DFT-PBEsol gives GaBAl2N4 (P3m1) a cell volume (Z = 2) of 153.8 Å³.
r²SCAN+rVV10 predicts that NH4InBr4 (I41/a) has a cell volume V (Z = 4) of 849.6 Å³ and a volume per atom of 21.24 Å³.
SevenNet-l3i5+D3(BJ) (machine-learned potential) gives LiNO3 (R-3c) a conventional cell volume (hexagonal axes, Z = 6) of 290.2 Å³.
MS2 gives GaAl5SbAs5 (P3m1) a volume of the unit cell of 287.4 Å³, a number of atoms in the cell of 12 and a volume per atom of 23.95 Å³.
DFT (LDA) gives AuGaPAs (R3m) a unit cell volume (hexagonal axes, Z = 3) of 255.9 Å³ and a volume per atom of 21.33 Å³.
DFT-PBEsol gives Sc5SbSe4 (Immm) a cell volume V (20 atoms) of 412.2 Å³.
DFT-HSE06 gives MgInAlTe4 (I-4) a unit cell volume of 479.4 Å³ and a number of atoms in the cell of 14.
PET-OMAD-S (machine-learned potential) gives NbP (Fm-3m) a unit cell volume (8 atoms) of 127.4 Å³ and a volume per atom of 15.92 Å³.
DFT-r2SCAN predicts that Ga2Al4O9 (P3c1) has a unit-cell volume of 266.1 Å³, a number of formula units Z of 2 and a volume per atom of 8.870 Å³.
DFT-r2SCAN gives Ca3IrO5 (P-1) a cell volume of 235.3 Å³ and a number of formula units Z of 2.
DFT (LDA) gives SnHg2ZnTe4 (P3m1) a cell volume V of 270.6 Å³ and a number of atoms in the cell of 8.
DFT-r2SCAN predicts that LiInF4 (I41/a) has a cell volume (Z = 4) of 262.1 Å³.
PET-OMat-S (machine-learned potential) gives PbSnHgTe3 (Imm2) a cell volume (Z = 2) of 389.2 Å³.
r²SCAN+rVV10 gives In4GaN5 (I-4) a cell volume of 290.8 Å³, a number of formula units Z of 2 and a volume per atom of 14.54 Å³.
BEEF-vdW predicts that α-CuN3 has a volume of the unit cell of 609.0 Å³ and a number of formula units Z of 8.
DFT-PBEsol predicts that KTlLa4O4Te3 (I4mm) has a unit cell volume (Z = 2) of 630.0 Å³.
DFT-HSE06 gives BeMnAl2O6 (P21/c) a unit cell volume of 337.2 Å³, a number of atoms in the cell of 40 and a volume per atom of 8.430 Å³.
MACE-MPA-0 (machine-learned potential) gives TaCoNiAl5 (Pmm2) a unit-cell volume of 111.5 Å³ and a number of atoms in the cell of 8.
MACE-MPA-0 (machine-learned potential) gives Ge4Se7O (P1) a volume of the conventional unit cell of 327.6 Å³ and a number of atoms in the cell of 12.
DFT-PBEsol gives TiPtSi (F-43m) a unit cell volume (Z = 4) of 199.1 Å³.
PET-OMAD-S (machine-learned potential) gives Pd3In (Pm-3m) a unit cell volume of 62.55 Å³, a number of formula units Z of 1 and a volume per atom of 15.64 Å³.
DFT-r2SCAN gives CaFe2PtO6 (C2/c) a unit-cell volume of 492.0 Å³ and a number of formula units Z of 4.
DFT-PBE gives VWSi4 (C2/m) a unit cell volume of 159.9 Å³, a number of formula units Z of 2 and a volume per atom of 13.33 Å³.
DFT-r2SCAN gives Zr2Co2Al (Immm) a cell volume V (10 atoms) of 158.4 Å³.